[DFT (r2SCAN)] As₂BaOSc₂ (P4/mmm): 4p orbital population per As atom (occupied states) = 4.3, occupied As 4p band centre relative to E_F = -2.24 eV, 2p orbital population per O atom (occupied states) = 5.0, occupied O 2p band centre relative to E_F = -5.36 eV
[DFT (r2SCAN)] VRh₅Ir₆ intermetallic (Immm): 3d orbital population per V atom (occupied states) = 3.8, occupied V 3d band centre relative to E_F = -2.49 eV, 4d orbital population per Rh atom (occupied states) = 8.2, occupied Rh 4d band centre relative to E_F = -3.32 eV, 5d orbital population per Ir atom (occupied states) = 7.8, occupied Ir 5d band centre relative to E_F = -3.65 eV
[DFT (r2SCAN)] Ho2Be2SiO7 (P-421m): 5d orbital population per Ho atom (occupied states) = 1.1, holmium 5d band centre (filled states only, valence band top at zero) = -2.32 eV, 3p orbital population per Si atom (occupied states) = 0.9, silicon 3p band centre (filled states only, valence band top at zero) = -4.43 eV, 2p orbital population per O atom (occupied states) = 5.0, oxygen 2p band centre (filled states only, valence band top at zero) = -2.20 eV
[DFT (r2SCAN)] La₂O₅Se₂Ti₂ (C2/m): 2p orbital population per O atom (occupied states) = 4.8, oxygen 2p band centre (filled states only, valence band top at zero) = -4.10 eV, 4p orbital population per Se atom (occupied states) = 4.5, selenium 4p band centre (filled states only, valence band top at zero) = -1.55 eV